Computed values

Q: What does r2SCANh give for thallium(I) hexafluoroarsenate [R$\bar{3}$, no. 148]?
A: The calculated direct gap E$_g$,dir is 6.313 eV.